Computed values

formula; space group; theory; result
Cd4 S3 Se2 Sn1; No. 160; hybrid DFT (HSE06); theoretical band-gap energy 1.48 eV
C32H36N2O4S2; No. 2; hybrid DFT (HSE06); "theoretical direct band gap 2.87 eV; theoretical band gap with SOC 2.74 eV"
Ge1 O8 Sn1 Zr2; No. 82; DFT-PBEsol; "lowest Γ-point phonon frequency excluding acoustic modes (imaginary reported as negative) 52.15 cm^-1; mean high-frequency relative permittivity 5.132; direction-averaged n(0) 2.265; double refraction (ne − no) -0.076"
Tl2Co3ScF12; C2/m; r2SCAN+U; "orbital-resolved DOS at EF for Tl 6s (eV⁻¹ per Tl atom) 0.007; orbital-resolved DOS at EF for Tl 6p (eV⁻¹ per Tl atom) 0.014; orbital-resolved DOS at EF for Co 3d (eV⁻¹ per Co atom) 2.37; orbital-resolved DOS at EF for Sc 3d (eV⁻¹ per Sc atom) 0.015; orbital-resolved DOS at EF for F 2p (eV⁻¹ per F atom) 0.11"